Computed values

ordered Ge0.75Si0.25 (space group P3m1)
functional: WC
unit cell volume (8 atoms): 177.3 Å³

RuGa3 (space group P42/mnm)
functional: r²SCAN+rVV10
unit cell volume: 278.1 Å³
number of atoms in the cell: 16

InPS4 (space group I222)
functional: HSE06+D3
remark: doubtful: it relaxed to a cell whose proportions differ from the given one's by over 8%
unit cell volume: 326.5 Å³
number of formula units Z: 2
volume per atom: 27.21 Å³

Au4Zn3Ga intermetallic (space group I4/mmm)
functional: r2SCAN meta-GGA
cell volume V (Z = 2): 253.9 Å³
volume per atom: 15.87 Å³

Sc2In2BN5 (space group R3m)
functional: PET-OMAD-S (machine-learned potential)
conventional cell volume (hexagonal axes): 317.4 Å³
number of atoms in the cell: 30

LaPt2Zn intermetallic (space group P6_3/mmc)
functional: MACE-MPA-0 (machine-learned potential)
volume of the unit cell: 464.4 Å³
number of atoms in the cell: 24

ZnB4N4 (space group P31m)
functional: r2SCAN meta-GGA
unit cell volume: 668.5 Å³
number of formula units Z: 6
volume per atom: 12.38 Å³

In8Ga7SbP16 (space group R3m)
functional: r²SCANh
unit cell volume (hexagonal axes, 96 atoms): 2240 Å³
volume per atom: 23.33 Å³